When Rb₂SiTe₃ in C2/m is calculated with r²SCAN+rVV10, the electron DOS effective mass is 0.91 m_0, the CB effective density of states at 300 K is 2.2e+19 cm⁻³, the energy difference between the first and second conduction bands is 1.09 eV, the m_h* is 1.3 m_0, the effective hole mass for density of states calculations is 1.3 m_0 and the effective density of states at the valence band edge at 300 K is 3.7e+19 cm⁻³.
We ran r2SCAN meta-GGA on Hf₂CuGa₃ in R3̄m and found that its Cu quadrupolar coupling magnitude is 11.0 MHz, its maximum copper nuclear quadrupole resonance (NQR) frequency is 5.49 MHz, its V_zz(Ga) is 5.57 ×10²¹ V/m², its electric field gradient asymmetry η at the gallium nucleus is 0.91, its Ga quadrupolar coupling magnitude is 23.0 MHz and its maximum gallium nuclear quadrupole resonance (NQR) frequency is 13.0 MHz.
We ran r2SCAN meta-GGA on GaSi₂₃ in Pm3̄n and found that its density of states at the Fermi level is 0.18 per eV per atom.
We ran r2SCAN meta-GGA on the (110) face of Ir₆ZnGa₄Al in P4mm and found that its WF is 5.06 eV.
We ran r²SCAN with HSE06 band edges on Cl on O's site in CaTe3O8 in C2/c (site 8f at 0.1 0.24 0.12, in the growth that favours it most) and found that its formation energy at the VBM for charge state +1 is 0.08 eV, its formation energy at the VBM for charge state 0 is 2.75 eV and its formation energy at the VBM for charge state -1 is 5.01 eV.
We ran r2SCAN meta-GGA on the (101) face of TmAu₂ in I4/mmm (Au termination above Tm) and found that its surface energy is 1.53 J/m².
When BaGa₃Sn in I4mm is calculated with r2SCAN meta-GGA, the number of 5s electrons per tin atom in filled states is 1.3, the DOS-weighted average of E − E_F over occupied Sn 5s states is -7.83 eV, the number of 5p electrons per tin atom in filled states is 2.9 and the DOS-weighted average of E − E_F over occupied Sn 5p states is -3.17 eV.
When HoRu2SiC in Cmcm is calculated with r2SCAN meta-GGA, the ε′(633 nm) is 3.6 and the Im(ε) at 633 nm is 19.
We ran r2SCAN meta-GGA on BiCuGe₂S₆ in C2/c and found that its electron DOS effective mass is 0.80 m_0, its CB effective density of states at 300 K is 1.8e+19 cm⁻³, its energy difference between the first and second conduction bands is 0.53 eV, its m_h* is 1.1 m_0, its effective hole mass for density of states calculations is 1.2 m_0 and its effective density of states at the valence band edge at 300 K is 3.3e+19 cm⁻³.
We ran r²SCAN+rVV10 on a-Se₀.₆₆Ge₀.₂₉S₀.₀₅ (remark: a learned potential made the glass) and found that its density is 4.036 g cm⁻³, its Young's modulus is 14.513 GPa, its mean number of nearest neighbours is 2.583, its avg. bond length is 2.366 Å and its formation energy is -0.179 eV per atom.
When Ba₂ZrTiN₄ in P4mm is calculated with r2SCAN meta-GGA, the electron effective mass is 0.36 m_0.
When interstitial Al (Alᵢ) in CaAl₄S₇ in Pmn2₁ is calculated with r²SCAN with HSE06 band edges (remark: further charges may be stable), the unpaired electron count at charge +3 is 0.00, the unpaired electron count at charge +2 is 1, the unpaired electron count at charge +1 is 0.00 and the unpaired electron count at charge -1 is 0.00.
We ran r2SCAN meta-GGA on CsPTeO₅ in P1̄ and found that its electron effective mass along an axis tilted 12 degrees from [111] is 1.3 m_0, its electron effective mass along an axis tilted 7 degrees from [111̄] is 1.8 m_0 and its electron effective mass along an axis tilted 5 degrees from [11̄0] is 6.3 m_0.
We ran r2SCAN meta-GGA on CaNiCu in Cm and found that its ħω_p is 4.25 eV, its root mean square (RMS) electron velocity on the Fermi surface is 4.91 ×10⁵ m/s, its bulk resistivity × electron mean free path is 14.1 ×10⁻¹⁶ Ω m², its ω_p,min is 3.77 eV, its Drude plasma energy (maximum over directions) is 4.58 eV and its best-axis ρλ is 11.7 ×10⁻¹⁶ Ω m².
When Cu2Sb-type MnAlGe in P4/nmm is calculated with r2SCAN meta-GGA, the E_form is -0.20 eV per atom.
We ran r2SCAN meta-GGA on SrPdFeAs₂ in F222 (ε_[001] = +0.8%, uniaxial) and found that its volume is 20.3 Å³ per atom.
When Ta3W in P4/mmm is calculated with r2SCAN meta-GGA, the EPC constant λ is 0.70, the relative contribution of the three lowest phonon branches to λ is 39 %, the critical temperature for superconductivity is 3.9 K, the superconducting critical temperature T_c (anisotropic calculation) is 4.1 K, the McMillan T_c is 4.2 K and the Allen–Dynes T_c is 4.3 K.
When YZn₂Al₂ in I4/mmm is calculated with r2SCAN meta-GGA, the rigidity modulus is 56.9 GPa, the Young's modulus is 141 GPa, the Poisson's ratio is 0.24, the density is 5.01 g cm⁻³, the bulk modulus (K) is 89.3 GPa and the universal anisotropy is 0.30.
We ran RS-DDH on SrCa₄MgO₆ in C2/m and found that its calculated E_g is 6.27 eV.
We ran r2SCAN meta-GGA on SrLaIr in Cmcm and found that its incompressibility is 36 GPa.
When KBiP2Se6 in P21 (at 300 K) is calculated with r²SCAN+rVV10, the size of cubic forces relative to harmonic forces in per cent for classical thermal motion is 18, the percentage of the inverse lifetime of heat-carrying phonons due to four-phonon collisions is 17 and the coherence contribution to lattice thermal conductivity in percent is 33.
When MgNiSiO₄ olivine (at T = 600 K) is calculated with r²SCAN+U, the lattice thermal conductivity along the a axis within a single 100 nm grain is 2.6 W/mK, the κ_L ∥ b (within one 100 nm grain) is 5.0 W/mK and the intragrain lattice thermal conductivity along c for a grain size of 100 nm is 5.3 W/mK.
When Y₅Bi₄P in I4/m is calculated with r²SCAN+rVV10, the number of 4d electrons per yttrium atom in filled states is 1.9, the number of 6s electrons per bismuth atom in filled states is 1.6, the DOS-weighted average of E − E_F over occupied Bi 6s states is -10.80 eV, the number of 6p electrons per bismuth atom in filled states is 3.9, the DOS-weighted average of E − E_F over occupied Bi 6p states is -2.25 eV and the number of 3p electrons per phosphorus atom in filled states is 4.1.
When CrB₆H₁₆ in P1̄ is calculated with r²SCAN+rVV10, the average vibrational frequency of the chromium atoms is 164 cm^-1, the average vibrational frequency of the boron atoms is 621 cm^-1 and the average vibrational frequency of the hydrogen atoms is 1353 cm^-1.